Simulation summary

According to r2SCAN meta-GGA, Y2Hf2O5S2 in I4/mmm has a hole mass (in the ab plane) of 0.55 m_e. At the r2SCAN+rVV10 level, HgPt2Se2S2 in P2/m shows a net magnetic moment of 0.0 μB/atom.